First-principles data

[r2SCAN] CuAlCl₄ (space group P-42c, No. 112): vibrational entropy at 50 K = 37.8 J/(mol K), vibrational entropy at 100 K = 88.2 J/(mol K), vibrational entropy at 200 K = 162.6 J/(mol K), vibrational entropy at 298 K = 214.2 J/(mol K), vibrational entropy at 600 K = 313.2 J/(mol K), vibrational entropy at 1000 K = 388.2 J/(mol K)
[r2SCAN] beta-TiCu₃: vibrational entropy at 50 K = 8.0 J/(mol K), vibrational entropy at 100 K = 36.0 J/(mol K), vibrational entropy at 200 K = 87.6 J/(mol K), vibrational entropy at 298 K = 123.6 J/(mol K), vibrational entropy at 600 K = 190.8 J/(mol K), vibrational entropy at 1000 K = 241.2 J/(mol K)
[r2SCAN] ScFe6Ge4 (space group R-3m): vibrational entropy at 50 K = 20 J/(mol K), vibrational entropy at 100 K = 90 J/(mol K), vibrational entropy at 200 K = 228 J/(mol K), vibrational entropy at 298 K = 326 J/(mol K), vibrational entropy at 600 K = 509 J/(mol K), vibrational entropy at 1000 K = 648 J/(mol K)
[r²SCAN+rVV10] CaSb₂Te₄ (space group R-3m, No. 166): vibrational entropy at 50 K = 58.1 J/(mol K), vibrational entropy at 100 K = 142.8 J/(mol K), vibrational entropy at 200 K = 252.0 J/(mol K), vibrational entropy at 298 K = 319.2 J/(mol K), vibrational entropy at 600 K = 439.6 J/(mol K), vibrational entropy at 1000 K = 528.5 J/(mol K)
[r2SCAN] Cu₂InAlSe₃S (space group P1, No. 1): vibrational entropy at 50 K = 38.4 J/(mol K), vibrational entropy at 100 K = 104.0 J/(mol K), vibrational entropy at 200 K = 208.0 J/(mol K), vibrational entropy at 298 K = 279.2 J/(mol K), vibrational entropy at 600 K = 412.8 J/(mol K), vibrational entropy at 1000 K = 513.6 J/(mol K)
[r2SCAN] HfFeSi (space group Pnma): vibrational entropy at 50 K = 5.4 J/(mol K), vibrational entropy at 100 K = 22.2 J/(mol K), vibrational entropy at 200 K = 55.5 J/(mol K), vibrational entropy at 298 K = 80.4 J/(mol K), vibrational entropy at 600 K = 129.6 J/(mol K), vibrational entropy at 1000 K = 167.1 J/(mol K)
[r2SCAN] KCd(CO₃)F (space group P-6c2, No. 188): vibrational entropy at 50 K = 23.1 J/(mol K), vibrational entropy at 100 K = 65.8 J/(mol K), vibrational entropy at 200 K = 133.0 J/(mol K), vibrational entropy at 298 K = 180.6 J/(mol K), vibrational entropy at 600 K = 279.3 J/(mol K), vibrational entropy at 1000 K = 360.5 J/(mol K)
[r2SCAN] spinel MgRh₂O₄ (space group Fd-3m, No. 227): vibrational entropy at 50 K = 4.2 J/(mol K), vibrational entropy at 100 K = 18.9 J/(mol K), vibrational entropy at 200 K = 62.3 J/(mol K), vibrational entropy at 298 K = 106.4 J/(mol K), vibrational entropy at 600 K = 208.6 J/(mol K), vibrational entropy at 1000 K = 293.3 J/(mol K)
[r2SCAN] YMn₈Fe₄ (space group Cm, No. 8): vibrational entropy at 50 K = 22 J/(mol K), vibrational entropy at 100 K = 108 J/(mol K), vibrational entropy at 200 K = 272 J/(mol K), vibrational entropy at 298 K = 389 J/(mol K), vibrational entropy at 600 K = 607 J/(mol K), vibrational entropy at 1000 K = 771 J/(mol K)
[r2SCAN] AgMgF₆ (space group P-1, No. 2): vibrational entropy at 50 K = 13.6 J/(mol K), vibrational entropy at 100 K = 50.4 J/(mol K), vibrational entropy at 200 K = 128.0 J/(mol K), vibrational entropy at 298 K = 189.6 J/(mol K), vibrational entropy at 600 K = 316.0 J/(mol K), vibrational entropy at 1000 K = 415.2 J/(mol K)
[r2SCAN] Pb5ZrTi4O15 (space group Cmm2): vibrational entropy at 50 K = 78 J/(mol K), vibrational entropy at 100 K = 205 J/(mol K), vibrational entropy at 200 K = 442 J/(mol K), vibrational entropy at 298 K = 628 J/(mol K), vibrational entropy at 600 K = 1015 J/(mol K), vibrational entropy at 1000 K = 1322 J/(mol K)
[r2SCAN] bcc Mo: vibrational entropy at 50 K = 1.2 J/(mol K), vibrational entropy at 100 K = 7.1 J/(mol K), vibrational entropy at 200 K = 19.5 J/(mol K), vibrational entropy at 298 K = 28.4 J/(mol K), vibrational entropy at 600 K = 45.1 J/(mol K), vibrational entropy at 1000 K = 57.7 J/(mol K) [experiment: standard entropy 6.83 cal/(mol K) (298 K, low-temperature calorimetry)]
[r²SCAN+rVV10] ZnAl₄S₇ (space group Pmn2₁, No. 31): vibrational entropy at 50 K = 30 J/(mol K), vibrational entropy at 100 K = 94 J/(mol K), vibrational entropy at 200 K = 211 J/(mol K), vibrational entropy at 298 K = 305 J/(mol K), vibrational entropy at 600 K = 496 J/(mol K), vibrational entropy at 1000 K = 644 J/(mol K)
[r2SCAN] stannite-type Cu₂MgSnS₄: vibrational entropy at 50 K = 30.4 J/(mol K), vibrational entropy at 100 K = 84.8 J/(mol K), vibrational entropy at 200 K = 179.2 J/(mol K), vibrational entropy at 298 K = 248.0 J/(mol K), vibrational entropy at 600 K = 380.8 J/(mol K), vibrational entropy at 1000 K = 480.8 J/(mol K)
[r²SCAN+rVV10] Ba₃SiO (space group Pnma, No. 62): vibrational entropy at 50 K = 39.0 J/(mol K), vibrational entropy at 100 K = 91.0 J/(mol K), vibrational entropy at 200 K = 163.5 J/(mol K), vibrational entropy at 298 K = 210.0 J/(mol K), vibrational entropy at 600 K = 295.5 J/(mol K), vibrational entropy at 1000 K = 358.5 J/(mol K)
[r²SCAN+rVV10] Ba2GeTe2S2 (space group P21/m): vibrational entropy at 50 K = 53.9 J/(mol K), vibrational entropy at 100 K = 126.0 J/(mol K), vibrational entropy at 200 K = 224.7 J/(mol K), vibrational entropy at 298 K = 289.1 J/(mol K), vibrational entropy at 600 K = 407.4 J/(mol K), vibrational entropy at 1000 K = 496.3 J/(mol K)
[r2SCAN] SrHg2F8 (space group I422): vibrational entropy at 50 K = 53 J/(mol K), vibrational entropy at 100 K = 131 J/(mol K), vibrational entropy at 200 K = 260 J/(mol K), vibrational entropy at 298 K = 352 J/(mol K), vibrational entropy at 600 K = 531 J/(mol K), vibrational entropy at 1000 K = 669 J/(mol K)
[r2SCAN] RbF·H₂O (space group Pnma, No. 62): vibrational entropy at 50 K = 20.0 J/(mol K), vibrational entropy at 100 K = 49.5 J/(mol K), vibrational entropy at 200 K = 91.5 J/(mol K), vibrational entropy at 298 K = 121.0 J/(mol K), vibrational entropy at 600 K = 181.5 J/(mol K), vibrational entropy at 1000 K = 232.5 J/(mol K)
[r2SCAN] ZnSi₆₄ (space group P-43m, No. 215): vibrational entropy at 50 K = 52 J/(mol K), vibrational entropy at 100 K = 260 J/(mol K), vibrational entropy at 200 K = 786 J/(mol K), vibrational entropy at 298 K = 1248 J/(mol K), vibrational entropy at 600 K = 2249 J/(mol K), vibrational entropy at 1000 K = 3048 J/(mol K)
[r2SCAN] LiHgPS₄ (space group I-4, No. 82): vibrational entropy at 50 K = 39.9 J/(mol K), vibrational entropy at 100 K = 84.7 J/(mol K), vibrational entropy at 200 K = 158.9 J/(mol K), vibrational entropy at 298 K = 214.9 J/(mol K), vibrational entropy at 600 K = 326.9 J/(mol K), vibrational entropy at 1000 K = 413.7 J/(mol K)
[r²SCAN+U] α-NiMoO₄: vibrational entropy at 50 K = 5.4 J/(mol K), vibrational entropy at 100 K = 24.0 J/(mol K), vibrational entropy at 200 K = 70.8 J/(mol K), vibrational entropy at 298 K = 110.4 J/(mol K), vibrational entropy at 600 K = 198.0 J/(mol K), vibrational entropy at 1000 K = 270.0 J/(mol K) [experiment: standard entropy 29.5 cal/(mol K) (298 K)]
[r2SCAN] Sr₃CaCu₂O₆ (space group Cm, No. 8): vibrational entropy at 50 K = 14 J/(mol K), vibrational entropy at 100 K = 68 J/(mol K), vibrational entropy at 200 K = 186 J/(mol K), vibrational entropy at 298 K = 281 J/(mol K), vibrational entropy at 600 K = 473 J/(mol K), vibrational entropy at 1000 K = 622 J/(mol K)
[r2SCAN] NiCr₃S₆ (space group R-3, No. 148): vibrational entropy at 50 K = 15 J/(mol K), vibrational entropy at 100 K = 65 J/(mol K), vibrational entropy at 200 K = 175 J/(mol K), vibrational entropy at 298 K = 259 J/(mol K), vibrational entropy at 600 K = 423 J/(mol K), vibrational entropy at 1000 K = 548 J/(mol K)
[r2SCAN] cerussite (PbCO₃) (space group Pnma, No. 62): vibrational entropy at 50 K = 20.0 J/(mol K), vibrational entropy at 100 K = 50.5 J/(mol K), vibrational entropy at 200 K = 94.5 J/(mol K), vibrational entropy at 298 K = 126.0 J/(mol K), vibrational entropy at 600 K = 192.0 J/(mol K), vibrational entropy at 1000 K = 249.0 J/(mol K) [experiment: standard entropy 131 J/(mol K) (orthorhombic, 298 K)]
[r2SCAN] BeZnSi₂P₄ (space group I-4, No. 82): vibrational entropy at 50 K = 7.2 J/(mol K), vibrational entropy at 100 K = 33.6 J/(mol K), vibrational entropy at 200 K = 98.4 J/(mol K), vibrational entropy at 298 K = 155.2 J/(mol K), vibrational entropy at 600 K = 277.6 J/(mol K), vibrational entropy at 1000 K = 376.0 J/(mol K)
[r2SCAN] CaMgSi (space group Pnma): vibrational entropy at 50 K = 3.9 J/(mol K), vibrational entropy at 100 K = 21.0 J/(mol K), vibrational entropy at 200 K = 57.0 J/(mol K), vibrational entropy at 298 K = 83.1 J/(mol K), vibrational entropy at 600 K = 133.2 J/(mol K), vibrational entropy at 1000 K = 170.7 J/(mol K)
[r2SCAN] Lu3AlO6 (space group Cmc21): vibrational entropy at 50 K = 15 J/(mol K), vibrational entropy at 100 K = 52 J/(mol K), vibrational entropy at 200 K = 131 J/(mol K), vibrational entropy at 298 K = 199 J/(mol K), vibrational entropy at 600 K = 348 J/(mol K), vibrational entropy at 1000 K = 470 J/(mol K)
[r²SCAN+rVV10] Ba3GaS4Cl (space group Pnma): vibrational entropy at 50 K = 48.6 J/(mol K), vibrational entropy at 100 K = 132.3 J/(mol K), vibrational entropy at 200 K = 254.7 J/(mol K), vibrational entropy at 298 K = 335.7 J/(mol K), vibrational entropy at 600 K = 487.8 J/(mol K), vibrational entropy at 1000 K = 601.2 J/(mol K)
[r²SCAN+rVV10] C₁₀H₁₀Cl₄MnN₂ (space group C2/c, No. 15): vibrational entropy at 50 K = 43 J/(mol K), vibrational entropy at 100 K = 122 J/(mol K), vibrational entropy at 200 K = 254 J/(mol K), vibrational entropy at 298 K = 356 J/(mol K), vibrational entropy at 600 K = 610 J/(mol K), vibrational entropy at 1000 K = 861 J/(mol K)
[r2SCAN] alpha-PbO₂ (space group Pbcn, No. 60): vibrational entropy at 50 K = 7.5 J/(mol K), vibrational entropy at 100 K = 22.2 J/(mol K), vibrational entropy at 200 K = 50.1 J/(mol K), vibrational entropy at 298 K = 72.3 J/(mol K), vibrational entropy at 600 K = 119.1 J/(mol K), vibrational entropy at 1000 K = 155.7 J/(mol K) [experiment: PbO2 (P42/mnm): standard entropy 68.6 J/(mol K) (298.15 K)]
[r²SCAN+rVV10] FeMo₂O₈(O₂) (space group P-1, No. 2): vibrational entropy at 50 K = 30 J/(mol K), vibrational entropy at 100 K = 84 J/(mol K), vibrational entropy at 200 K = 192 J/(mol K), vibrational entropy at 298 K = 281 J/(mol K), vibrational entropy at 600 K = 471 J/(mol K), vibrational entropy at 1000 K = 625 J/(mol K)
[r2SCAN] GaCrV₃Se₈ (space group R3m, No. 160): vibrational entropy at 50 K = 39 J/(mol K), vibrational entropy at 100 K = 136 J/(mol K), vibrational entropy at 200 K = 306 J/(mol K), vibrational entropy at 298 K = 422 J/(mol K), vibrational entropy at 600 K = 641 J/(mol K), vibrational entropy at 1000 K = 806 J/(mol K)